First-principles data

Compound; Space group; Theory; Remark; Result
HfZrC2; P4/mmm; LDA; -; "cell volume V (4 atoms) 49.08 Å³; volume per atom 12.27 Å³"
GeHf2N4; I-42d; PBEsol; -; "volume of the conventional unit cell 352.1 Å³; number of formula units Z 4; volume per atom 12.58 Å³"
Ca6O4S4V; I4/mmm; PET-OMat-S (machine-learned potential); -; volume of the conventional unit cell (Z = 2) 590.6 Å³
corundum-type Mg4O9Ta2; -; r²SCAN; -; "unit-cell volume 321.9 Å³; number of atoms in the cell 30"
HgMg2O3; P63/mmc; r²SCAN+rVV10; -; "volume of the unit cell 139.9 Å³; number of atoms in the cell 12; volume per atom 11.66 Å³"
Al3B6Mn8; Cmmm; r²SCAN; -; "unit cell volume 343.4 Å³; number of atoms in the cell 34"
CuPt-ordered InAlP2; R3m; MACE-MPA-0 (machine-learned potential); -; conventional cell volume (hexagonal axes, 12 atoms) 282.6 Å³
YZrIr2Al; I-4m2; PBEsol; -; "cell volume V 194.8 Å³; number of atoms in the cell 10; volume per atom 19.48 Å³"
B2In2P3Sb; Amm2; PET-OMat-S (machine-learned potential); doubtful: it relaxed to a cell whose proportions differ from the given one's by over 8%; "unit cell volume 317.9 Å³; number of atoms in the cell 16"
CuNi2Sc3; P-3m1; r²SCAN; -; "unit cell volume 192.2 Å³; number of formula units Z 2; volume per atom 16.02 Å³"
ordered Cs0.5Rb1.5Te; P-4m2; rMS-RPBEl; -; unit-cell volume (6 atoms) 353.9 Å³
Cu15Pd2Y2; R-3m; r²SCAN; -; "unit cell volume (hexagonal axes) 781.5 Å³; number of formula units Z 3; volume per atom 13.71 Å³"